Al$_2$Co$_2$AuFeTi$_2$ (P$\bar{4}$m2) by GGA-PBEsol -> volume of the conventional unit cell (Z = 1) 103.9 Å³
SnGe$_2$Si$_3$N$_8$ (Cc) by PET-MAD-S 1.6 (machine-learned potential) -> volume of the conventional unit cell 671.3 Å³, number of formula units Z 4
TcCa$_2$N$_3$ (C2/c) by r²SCAN -> volume of the conventional unit cell 670.1 Å³, number of atoms in the cell 48
Ti$_4$Sc$_4$SiGe$_3$ (I4mm) by r²SCAN -> volume of the conventional unit cell 441.7 Å³, number of formula units Z 2, volume per atom 18.41 Å³